Calculated properties

At the DFT-PBEsol level, Ba2CoMoO6 (Fm-3m) shows a unit-cell volume of 512.9 Å³ and a number of formula units Z of 4.
At the DFT (LDA) level, MoSe2 (Cm) shows a cell volume of 117.9 Å³, a number of atoms in the cell of 6 and a volume per atom of 19.65 Å³.
According to DFT-PBEsol, tetragonal Co₆Zn₂CSe (P4/mmm) has a volume of the unit cell (10 atoms) of 126.2 Å³ and a volume per atom of 12.62 Å³.
At the r2SCAN+rVV10 level, tetragonal Hf₂Pt₃ (I4/mmm) shows a unit cell volume of 174.1 Å³ and a number of atoms in the cell of 10.
According to r2SCAN+D3(BJ), monoclinic SnSe₂ (C2/m) has a cell volume of 472.9 Å³ and a number of formula units Z of 6.
At the PBEsol+D3(BJ) level, triclinic Mg₂Cd₄SSe₅ (P1) shows a volume of the conventional unit cell of 316.6 Å³ and a number of formula units Z of 1.
According to PET-OMat-S (machine-learned potential), SnGeSb4Se8 (Cm) has a unit-cell volume of 822.2 Å³ and a number of formula units Z of 2.
According to HSEsol, orthorhombic LaRh₂ZnIn₂ (Cccm) has a unit cell volume (24 atoms) of 473.4 Å³.
According to PBE+D3(BJ), Sb2Te3 (R-3m) has a unit cell volume (hexagonal axes) of 471.8 Å³ and a number of atoms in the cell of 15.
According to r2SCAN+rVV10, hexagonal ThPtPb (P6̄2m) has a volume of the conventional unit cell of 218.4 Å³ and a number of atoms in the cell of 9.
According to PBE+D3(BJ), trigonal GeSiN₂ (P3m1) has a unit cell volume of 52.76 Å³ and a number of formula units Z of 1.
According to DFT-PBEsol, PbGeSi2O8 (Immm) has a unit-cell volume (Z = 2) of 233.2 Å³ and a volume per atom of 9.716 Å³.
At the DFT-HSE06 level, orthorhombic MgZn₂Se₂Te (Imm2) shows a volume of the unit cell (Z = 2) of 314.4 Å³.
According to PET-MAD-S 1.6 (machine-learned potential), TiVGe (Pnma) has a volume of the conventional unit cell of 180.8 Å³ and a number of atoms in the cell of 12.
At the DFT-PBEsol level, tetragonal NiCo₂Ga₃ (P4/mmm) shows a volume of the unit cell (Z = 1) of 69.62 Å³.
According to DFT-PBEsol, melilite-type Ca₂ZnSi₂O₇ has a conventional cell volume of 302.6 Å³ and a number of formula units Z of 2.
According to mBEEF, LaScCN2O2 (P3m1) has a unit cell volume (7 atoms) of 99.70 Å³.
According to DFT-r2SCAN, HfZrMoN3 (P63mc) has a cell volume of 134.0 Å³ and a number of atoms in the cell of 12.
At the DFT-PBEsol level, KAg4NBr2 (R-3m) shows a unit cell volume (hexagonal axes, Z = 3) of 537.1 Å³.
At the SevenNet-0 (machine-learned potential) level, tetragonal Rh₂NiAl₃ (P4/mmm) shows a unit cell volume (Z = 1) of 78.63 Å³ and a volume per atom of 13.11 Å³.
At the DFT-r2SCAN level, rhombohedral Ag₂Cu₄Al (R3m) shows a conventional cell volume (hexagonal axes, Z = 3) of 290.0 Å³.
At the DFT-PBEsol level, Fe5Co6In (Immm) shows a cell volume V of 278.5 Å³ and a number of formula units Z of 2.
At the DFT-r2SCAN level, HfGeO4 (I41/a) shows a unit cell volume of 247.9 Å³, a number of formula units Z of 4 and a volume per atom of 10.33 Å³.
At the PBEsol+SOC level, WC-type NbN (P6̄m2) shows a unit cell volume of 21.68 Å³, a number of formula units Z of 1 and a volume per atom of 10.84 Å³.